First-principles data

Compound  Space group  Functional  Result
In2ZnNi2  P-3m1  DFT (r2SCAN)  electric field gradient V_zz at Ni 0.14 ×10²¹ V/m²; η_Q(Ni) 0.00; absolute value of eQV_zz/h at the nickel nucleus 0.536 MHz; highest nuclear quadrupole resonance frequency of nickel 0.268 MHz; electric field gradient V_zz at Zn 7.40 ×10²¹ V/m²; η_Q(Zn) 0.00
Mg3Tl2Cl8  C2/m  r2SCAN+rVV10  electric field gradient V_zz at Tl -9.75 ×10²¹ V/m²; η_Q(Tl) 0.13
Ga2Ag6Y  P4/mmm  DFT (r2SCAN)  electric field gradient V_zz at Y 4.28 ×10²¹ V/m²; η_Q(Y) 0.00; electric field gradient V_zz at Ga 0.73 ×10²¹ V/m²; η_Q(Ga) 0.00; absolute value of eQV_zz/h at the gallium nucleus 3.01 MHz; highest nuclear quadrupole resonance frequency of gallium 1.51 MHz
Ba4CoI2O12  R-3m  DFT (r2SCAN)  electric field gradient V_zz at Co 6.85 ×10²¹ V/m²; η_Q(Co) 0.02; absolute value of eQV_zz/h at the cobalt nucleus 69.6 MHz; highest nuclear quadrupole resonance frequency of cobalt 14.9 MHz; electric field gradient V_zz at I 1.24 ×10²¹ V/m²; η_Q(I) 0.18
Cs5SbSe4Cl2  Amm2  r2SCAN+rVV10  electric field gradient V_zz at Sb 3.11 ×10²¹ V/m²; η_Q(Sb) 0.62; absolute value of eQV_zz/h at the antimony nucleus 40.8 MHz; highest nuclear quadrupole resonance frequency of antimony 11.5 MHz; electric field gradient V_zz at Cl -1.09 ×10²¹ V/m²; η_Q(Cl) 0.55
RbLiPbS2  C2/m  r2SCAN+rVV10  electric field gradient V_zz at Rb -4.54 ×10²¹ V/m²; η_Q(Rb) 0.11; absolute value of eQV_zz/h at the rubidium nucleus 14.7 MHz; highest nuclear quadrupole resonance frequency of rubidium 7.34 MHz; electric field gradient V_zz at Li -0.056 ×10²¹ V/m²; η_Q(Li) 0.61
TiCrAlO6  P4_2nm  r2SCAN+U  electric field gradient V_zz at Al 0.50 ×10²¹ V/m²; η_Q(Al) 0.77; absolute value of eQV_zz/h at the aluminum nucleus 1.79 MHz; highest nuclear quadrupole resonance frequency of aluminum 0.492 MHz; electric field gradient V_zz at Cr 6.31 ×10²¹ V/m²; η_Q(Cr) 0.07
Ru8ScY3  R3m  DFT (r2SCAN)  electric field gradient V_zz at Sc -0.04 ×10²¹ V/m²; η_Q(Sc) 0.00; absolute value of eQV_zz/h at the scandium nucleus 0.227 MHz; highest nuclear quadrupole resonance frequency of scandium 0.049 MHz
Ti3ScBi3O12  Pc  DFT (r2SCAN)  electric field gradient V_zz at Sc 3.61 ×10²¹ V/m²; η_Q(Sc) 0.63; absolute value of eQV_zz/h at the scandium nucleus 19.2 MHz; highest nuclear quadrupole resonance frequency of scandium 3.94 MHz
ordered Ba0.5Sr0.5MgF4  I-4  DFT (r2SCAN)  electric field gradient V_zz at Ba -4.25 ×10²¹ V/m²; η_Q(Ba) 0.00; absolute value of eQV_zz/h at the barium nucleus 24.3 MHz; highest nuclear quadrupole resonance frequency of barium 12.1 MHz; electric field gradient V_zz at Sr -1.48 ×10²¹ V/m²; η_Q(Sr) 0.00
Ru3TiSc2  P4/mmm  DFT (r2SCAN)  electric field gradient V_zz at Sc -0.26 ×10²¹ V/m²; η_Q(Sc) 0.00; absolute value of eQV_zz/h at the scandium nucleus 1.36 MHz; highest nuclear quadrupole resonance frequency of scandium 0.292 MHz; electric field gradient V_zz at Ti -0.12 ×10²¹ V/m²; η_Q(Ti) 0.00
Mg2Ru5GaP2  P4/mbm  DFT (r2SCAN)  electric field gradient V_zz at Mg 0.65 ×10²¹ V/m²; η_Q(Mg) 0.22; absolute value of eQV_zz/h at the magnesium nucleus 3.12 MHz; highest nuclear quadrupole resonance frequency of magnesium 0.928 MHz; electric field gradient V_zz at Ga 4.67 ×10²¹ V/m²; η_Q(Ga) 0.00